## PtLiZn [I4mm], at the lattice parameters of PtAuZn
r2SCAN results
phonon-limited in-plane resistivity ρ$_{ab}$ at 300 K: 9.562 μΩ-cm
ρ$_c$ (phonon-limited, 300 K): 19.07 μΩ-cm
dimensionless electron–phonon coupling λ$_{el}$-ph: 0.388
electron mean free path λ (300 K): 11.31 nm

## Ba2AgAu3Sb4 [P-4m2]
r2SCAN+rVV10 results
electronic DOS at the Fermi energy: 0.38 per eV per atom